First-principles data

AlGa3N4 (Cm, monoclinic) / LAK / unit-cell volume 183.2 Å³ / number of atoms in the cell 16 / volume per atom 11.45 Å³
Ni5Pt2Co2 (C2/m, monoclinic) / PET-OMat-S (machine-learned potential) / volume of the unit cell (18 atoms) 215.6 Å³
HgZnTe2 (R3m) / r²SCAN / volume of the unit cell (hexagonal axes) 381.1 Å³ / number of formula units Z 3 / volume per atom 31.75 Å³
Nb2WZrN4 (P3m1, trigonal) / MACE-MPA-0 (machine-learned potential) / conventional cell volume 88.41 Å³ / number of atoms in the cell 8
Bi3Ga2AlRb3H3 (R3, rhombohedral) / LDA / unit cell volume (hexagonal axes, Z = 3) 926.6 Å³ / volume per atom 25.74 Å³
CuKRbP (P2_1/m, monoclinic) / GGA-PBEsol / cell volume 214.4 Å³ / number of atoms in the cell 8
Cu5Pd6Hf (Cmmm, orthorhombic) / r²SCAN / cell volume V 334.1 Å³ / number of formula units Z 2
ZnMn2As2 (P-3m1, trigonal) / rev-vdW-DF2 / unit cell volume (5 atoms) 87.90 Å³
GaK2RbSb2 (Ibam, orthorhombic) / r2SCAN+rVV10 / conventional cell volume (24 atoms) 925.9 Å³
cubic zinc telluride / PET-OMAD-S (machine-learned potential) / unit cell volume 224.1 Å³ / number of formula units Z 4
triclinic double perovskite strontium magnesium molybdenum oxide / GGA-PBEsol / conventional cell volume 121.9 Å³ / number of atoms in the cell 10
MgAlON (I41md) / r2SCANh / volume of the conventional unit cell (Z = 4) 141.3 Å³
AlWMo2 (P4/mmm, tetragonal) / LDA / cell volume V 59.68 Å³ / number of atoms in the cell 4
PdPt2Ca2Sr2 (R3m, rhombohedral) / r²SCAN / unit cell volume (hexagonal axes) 549.0 Å³ / number of atoms in the cell 21 / volume per atom 26.14 Å³
Hf2LaNaO6 (R3, rhombohedral) / rev-vdW-DF2 / unit cell volume (hexagonal axes) 397.9 Å³ / number of formula units Z 3
Co2SbTe2 (P6_3/mmc, hexagonal) / r2SCAN+rVV10 / volume of the unit cell (10 atoms) 202.0 Å³